Computed values

With Boltzmann equation in r2SCAN+U, we obtain for Zn2WO4 (C2/c) a relative contribution of phonon coherences to the lattice thermal conductivity at room temperature (BTE, r2SCAN+U) of 21.95 %, a κ_lat anisotropy ratio (max/min) at room temperature from BTE calculations using r2SCAN with a Hubbard U correction of 2.48, a r2SCAN+U BTE phonon thermal conductivity κph in the direction of poorest heat conduction at room temperature of 0.93 W/m-K, a mean relative phonon linewidth at room temperature (BTE, r2SCAN+U) of 7.45 % and a r2SCAN+U BTE lattice thermal conductivity κ_lat at room temperature, averaged over x, y and z of 1.66 W/m-K.